We ran DFT-r2SCAN on Ni6Al3Si (P21/m, monoclinic) and found that its unscreened plasma energy of free electrons is 4.66 eV, its least unscreened plasma energy over polarisations is 3.86 eV, its lowest plasmon is 18.72 eV, its plasmonic quality −ε1/ε2 at 633 nm is 0.30, its sunlight absorbed by an opaque piece is 39 % and its daylight through a 10 nm film is 36 %.
When CaGaSn (P63/mmc, hexagonal) is calculated with DFT-r2SCAN, the resistivity at 300 K (a) is 52 μΩ cm and the resistivity at 300 K (c) is 35 μΩ cm.
When Nb substituting for W in strontium tungstate (P4/nbm, tetragonal) is calculated with r2SCAN with HSE06 band edges, the transition level above valence band (+1/-1) is 1.64 eV and the transition level below conduction band (+1/-1) is 3.70 eV.
When P substituting for Sb in Ga4N2AsSb (P-4m2, tetragonal) (1 in 4) is calculated with DFT-PBEsol (remark: doubtful), the density of states within about 0.4 eV of the Fermi level is 0.172 states/eV per atom.
When Ba2PCl (R-3m, rhombohedral) (at 300 K) is calculated with r2SCAN+rVV10, the median free path (heat carriers) is 17 nm, the median speed (heat carriers) is 1.7 km/s and the median lifetime (heat carriers) is 9.0 ps.
We ran DFT-r2SCAN on Sr3PtSn3 (C2/m) and found that its volume is 30 Å³/atom.
When La2BiSb4 (P-4m2) is calculated with r2SCAN+rVV10, the reflectance (450 nm) is 49 %, the reflectance (550 nm) is 42 %, the reflectance (633 nm) is 46 % and the reflectance (650 nm) is 46 %.
We ran HSE06+SOC on free carriers (electrons) in MgAl2Se4 (R-3m, rhombohedral) and found that its Seebeck coefficient at 900 K (doping 1e+18 per cm³) is -517 μV/K, its Seebeck coefficient at 900 K (doping 1e+19 per cm³) is -332 μV/K, its Seebeck coefficient at 900 K (doping 1e+20 per cm³) is -216 μV/K and its Seebeck coefficient at 900 K (doping 1e+21 per cm³) is -126 μV/K.
We ran r2SCAN with HSE06 band edges on B vacancy in zinc-blende BP (F-43m) (in the growth that favours it most) (remark: further charges may be stable) and found that its formation energy with Fermi level at valence band top (charge +1) is 3.00 eV, its formation energy with Fermi level at valence band top (charge 0) is 3.44 eV, its formation energy with Fermi level at valence band top (charge -1) is 4.46 eV, its formation energy with Fermi level at valence band top (charge -2) is 6.28 eV and its formation energy with Fermi level at valence band top (charge -3) is 8.81 eV.
When C on O's site in Y6WO12 (R-3) (site 18f at 0.04 0.18 0.89, in the growth that favours it most) is calculated with r2SCAN with HSE06 band edges (remark: further charges may be stable), the formation energy with Fermi level at valence band top (charge -2) is 9.71 eV.
When GaMoO4 (310) (I41md, tetragonal) (terminated by 2 O, with GaMo beneath, from the bulk band edges) is calculated with r2SCAN+U, the surface electron affinity is 4.6 eV.
We ran DFT-r2SCAN on LaAg10Zn2 (Fmmm, orthorhombic) and found that its volume is 18 Å³/atom.